Computed values

compound	symmetry	system	theory	remark	result
WFeP<sub>8</sub>	P-31c, No. 163	-	DFT (r2SCAN)	-	average volume per atom 14 Å³ per atom
C12H8N2O6U	Cc	-	r2SCAN+rVV10	-	formation energy from the elements -0.6 eV atom⁻¹
Li3MnO4	Pmn21	-	r2SCAN+U	-	formation energy from the elements -2.0 eV atom⁻¹
Sr<sub>2</sub>PdGa<sub>3</sub>Ge<sub>4</sub>	P-4m2, No. 115	-	DFT (r2SCAN)	-	ε″ (interband, 3 eV) 16; ε″ (interband, 5 eV) 7.4
Ti<sub>2</sub>CB	P-3m1, No. 164	-	SevenNet-0 (machine-learned potential)	-	Hill-averaged shear modulus G<sub>H</sub> 120.8 GPa; Young's modulus (Voigt–Reuss–Hill average) 309.6 GPa; elastic stiffness constant C<sub>11</sub> 376.1 GPa; elastic stiffness constant C<sub>12</sub> 122.0 GPa; elastic stiffness constant C<sub>13</sub> 194.2 GPa; elastic stiffness constant C<sub>33</sub> 364.7 GPa
cubic zinc telluride	-	Zn vacancy neighboring P incorporated on the Te sublattice (V<sub>Zn</sub>–P<sub>Te</sub>)	hybrid DFT (HSE06)	the host may rearrange around P_Te–v_Zn(+1); P_Te–v_Zn can rearrange into a lower defect	metastable transition level ε(1+/0) measured from the VBM 0.68 eV; metastable transition level ε(1+/0) measured down from the CBM 1.55 eV
Zr<sub>3</sub>ZnC<sub>2</sub>	P6<sub>3</sub>/mmc, No. 194	-	DFT (r2SCAN)	-	bulk modulus B 137 GPa
NiSnN2	I-42d	-	SevenNet-l3i5 (machine-learned potential)	-	average volume per atom 13 Å³ per atom
Bi3P	R3m	-	r2SCAN+rVV10	-	DOS at E<sub>F</sub> with SOC 0.11 per eV per atom
ZrS<sub>2</sub>(0001) (P-3m1)/GeTe(111) (Fm-3m) interface	-	-	r2SCAN+rVV10	-	interfacial work of separation 0.296 J/m^2; smallest cross-interface atomic separation 2.83 angstrom; interfacial dipole energy 0.779 eV
Li6Mg2ZnSi3Te12	I-4	-	r2SCAN with the gap of HSE06, with independent particles	-	imaginary part of the film's refractive index at 248 nm 1.59; optical constant n of the film at a wavelength of 248 nm 2.84
MoTeSe	P-3m1	-	hybrid DFT (HSE06)	-	theoretical direct gap E<sub>g</sub>^dir 1.62 eV